{"compound": "orthorhombic Ga2S3", "space_group": "Imm2, orthorhombic", "method": "a model fitted to full electron-phonon transport (PBEsol, on bands fitted to HSE06's)", "best power factor with electrons, as a mean over directions, by a model fitted to full matrix elements [μW/(cm K²)]": 3.9}
{"compound": "beta-Ga2O3", "space_group": "C2/m", "system": "carriers: electrons", "method": "a model fitted to full electron-phonon transport (PBEsol, on bands fitted to HSE06's)", "remark": "not converged", "best power factor with electrons, as a mean over directions, by a model fitted to full matrix elements [μW/(cm K²)]": 4.4}